Calculated properties

Crystal; Space group; Theory; Nearest neighbours (H–O) [Å]; Nearest neighbours (H–N) [Å]; Nearest neighbours (C–O) [Å]
C3H7N3O5; C2/c; r²SCAN+rVV10; 0.97; 1.02; 1.22